{"compound": "orthorhombic Sr2PdO3", "space_group": "No. 71", "method": "DFT (PBE)", "cell volume V (Z = 2) [Å³]": 186.3}
{"compound": "cubic ScAgSn", "space_group": "No. 216", "method": "PET-MAD-S 1.6 (machine-learned potential)", "unit cell volume [Å³]": 272.9, "number of atoms in the cell": 12}
{"compound": "rhombohedral GeSi2N4", "space_group": "No. 160", "method": "GFN1-xTB (tight binding)", "cell volume V (hexagonal axes, Z = 6) [Å³]": 396.8}
{"compound": "Pt6SnPb5", "space_group": "R32", "method": "DFT (PBEsol)", "cell volume V (hexagonal axes) [Å³]": 776.6, "number of formula units Z": 3, "volume per atom [Å³]": 21.57}
{"compound": "orthorhombic Y2PtAg", "space_group": "No. 38", "method": "BEEF-vdW", "volume of the conventional unit cell (Z = 2) [Å³]": 190.2, "volume per atom [Å³]": 23.77}
{"compound": "Ra2Si", "space_group": "Fm-3m", "method": "DFT (PBEsol)", "volume of the unit cell [Å³]": 518.4, "number of formula units Z": 4}
{"compound": "zinc-blende GaP", "space_group": "No. 216", "method": "DFT-LDA", "volume of the unit cell [Å³]": 160.6, "number of atoms in the cell": 8, "volume per atom [Å³]": 20.07}
{"compound": "tetragonal BaNiSn3", "space_group": "No. 107", "method": "DFT (PBEsol)", "volume of the conventional unit cell (10 atoms) [Å³]": 248.0}
{"compound": "orthorhombic UGe2", "space_group": "No. 65", "method": "r2SCAN meta-GGA", "cell volume (Z = 4) [Å³]": 254.8}
{"compound": "tetragonal BaNbO2N", "space_group": "No. 99", "method": "r2SCAN meta-GGA", "unit cell volume (5 atoms) [Å³]": 73.30}
{"compound": "monoclinic Ba6BiB3S12", "space_group": "No. 14", "method": "HSE06+D3", "volume of the conventional unit cell [Å³]": 2138, "number of formula units Z": 4, "volume per atom [Å³]": 24.30}
{"compound": "trigonal Al3NPAs", "space_group": "No. 156", "method": "r2SCAN meta-GGA", "unit cell volume [Å³]": 105.4, "number of formula units Z": 1}
{"compound": "orthorhombic ordered ScAs0.25Sb0.75", "space_group": "No. 65", "method": "DFT (PBEsol)", "unit-cell volume [Å³]": 371.9, "number of atoms in the cell": 16}
{"compound": "MgZn4S4Te", "space_group": "R3m", "method": "DFT-LDA", "volume of the unit cell (hexagonal axes) [Å³]": 631.6, "number of formula units Z": 3}
{"compound": "tetragonal K2AlGaTe4", "space_group": "No. 121", "method": "r2SCAN+D3(BJ)-ATM", "cell volume [Å³]": 508.2, "number of formula units Z": 2, "volume per atom [Å³]": 31.76}
{"compound": "Janus SnSSe", "space_group": "P3m1", "method": "PBE+D3(BJ)", "unit-cell volume [Å³]": 71.76, "number of atoms in the cell": 3}
{"compound": "SrAl2Se4", "space_group": "Cccm", "method": "DFT (PBEsol)", "volume of the unit cell (28 atoms) [Å³]": 728.5, "volume per atom [Å³]": 26.02}
{"compound": "orthorhombic Sn2PbSi5", "space_group": "No. 35", "method": "MACE-MPA-0 (machine-learned potential)", "unit cell volume [Å³]": 417.0, "number of formula units Z": 2, "volume per atom [Å³]": 26.06}
{"compound": "cubic CdRhNiIn", "space_group": "No. 216", "method": "MACE-MPA-0 (machine-learned potential)", "unit cell volume (16 atoms) [Å³]": 259.8}
{"compound": "barite-type SrBeF4", "method": "r2SCAN meta-GGA", "cell volume (24 atoms) [Å³]": 290.6}
{"compound": "TiNb4C4", "space_group": "I4/m", "method": "DFT (PBEsol)", "cell volume [Å³]": 215.7, "number of atoms in the cell": 18}
{"compound": "PdAs2F8", "space_group": "C2/m", "method": "r2SCAN+rVV10", "cell volume V (22 atoms) [Å³]": 332.4}
{"compound": "rhombohedral PbF4", "space_group": "No. 148", "method": "r2SCAN meta-GGA", "conventional cell volume (hexagonal axes) [Å³]": 758.3, "number of formula units Z": 9, "volume per atom [Å³]": 16.85}
{"compound": "orthorhombic Ta2WB2", "space_group": "No. 59", "method": "r2SCAN meta-GGA", "volume of the unit cell (Z = 2) [Å³]": 121.7, "volume per atom [Å³]": 12.17}
{"compound": "HfVF6", "space_group": "Fm-3m", "method": "PBE0", "unit cell volume [Å³]": 542.7, "number of atoms in the cell": 32}
{"compound": "Cd2HgS2Se", "space_group": "Cm", "method": "Stillinger-Weber (force field)", "conventional cell volume (Z = 2) [Å³]": 310.3}
{"compound": "cubic MgHg3Te4", "space_group": "No. 215", "method": "r2SCAN0", "cell volume V [Å³]": 274.5, "number of formula units Z": 1}
{"compound": "rhombohedral Sc3Zr5N8", "space_group": "No. 166", "method": "r2SCAN meta-GGA", "volume of the conventional unit cell (hexagonal axes, Z = 3) [Å³]": 565.9, "volume per atom [Å³]": 11.79}
{"compound": "Cs", "space_group": "Im-3m", "method": "r2SCAN+SOC", "cell volume (2 atoms) [Å³]": 245.9, "volume per atom [Å³]": 122.9}
{"compound": "tetragonal Fr2CsH3", "space_group": "No. 139", "method": "PET-MAD-S 1.6 (machine-learned potential)", "unit cell volume [Å³]": 392.1, "number of atoms in the cell": 12}
{"compound": "ScTe", "space_group": "P63/mmc", "method": "r2SCAN+rVV10", "volume of the unit cell [Å³]": 200.6, "number of atoms in the cell": 8}
{"compound": "orthorhombic LaPdIn2Si", "space_group": "No. 44", "method": "TM", "volume of the conventional unit cell (Z = 2) [Å³]": 215.5, "volume per atom [Å³]": 21.55}